Calculated properties

r2SCAN+rVV10 run on Hf2Zr2Co2In5 (P2/m), neutral Zr interstitial, 33-atom cell finished: near-Fermi-level density of states (DOS, window half-width ≈ 0.4 eV) = 0.510 states/eV per atom